PET-MAD-S 1.6 (machine-learned potential) gives AlAgZr (space group Imma) a conventional cell volume (12 atoms) of 216.5 Å³ and a volume per atom of 18.04 Å³.
r2SCAN meta-GGA gives Ag4ZnPd3O8 (space group C2/m) a conventional cell volume (Z = 2) of 418.2 Å³.
DFT-LDA predicts that Zn2MgS3 (space group Cc) has a conventional cell volume (Z = 4) of 473.0 Å³.
PET-OMat-S (machine-learned potential) predicts that Ru2Fe4Co5Ni (space group I4/mmm) has a conventional cell volume of 279.0 Å³ and a number of formula units Z of 2.
r2SCAN+rVV10 predicts that SbS2 (space group P21/c) has a conventional cell volume of 283.6 Å³, a number of formula units Z of 4 and a volume per atom of 23.63 Å³.
rigid-ion Morse (force field) gives Sn3SiO8 (space group P3m1) a conventional cell volume of 306.7 Å³ and a number of formula units Z of 1.
vdW-DF2 gives Ni5HfAs (space group P4/mmm) a conventional cell volume of 101.3 Å³ and a number of formula units Z of 1.
HSE06 hybrid DFT predicts that PdNi2Pt6Co3 (space group P-1) has a conventional cell volume of 168.5 Å³, a number of formula units Z of 1 and a volume per atom of 14.04 Å³.
r2SCAN meta-GGA gives Mg7Tm (space group Cmcm) a conventional cell volume of 752.3 Å³ and a number of atoms in the cell of 32.
PBEsol+D4 predicts that trigonal tellurium has a conventional cell volume of 92.55 Å³ and a number of atoms in the cell of 3.
r2SCAN+D3(BJ) gives SnHf4S7Se3 (space group P3m1) a conventional cell volume (15 atoms) of 348.8 Å³ and a volume per atom of 23.25 Å³.
r2SCAN meta-GGA gives PbCdS2 (space group P3m1) a conventional cell volume of 119.8 Å³ and a number of formula units Z of 1.
r2SCAN meta-GGA predicts that Zr12Sc8KC16S2Cl6 (space group C2/m) has a conventional cell volume (Z = 2) of 1494 Å³ and a volume per atom of 16.60 Å³.
PET-OMAD-S (machine-learned potential) predicts that NbInSr2O6 (space group Fm-3m) has a conventional cell volume (Z = 4) of 542.7 Å³.
r2SCAN+D3(BJ) gives SbNS2F6 (space group C2/m) (remark: doubtful: two programs disagree under rev-vdW-DF2) a conventional cell volume of 321.2 Å³ and a number of atoms in the cell of 20.
DFT-LDA gives Be2Zn2S3Se (space group P3m1) a conventional cell volume of 134.9 Å³ and a number of formula units Z of 1.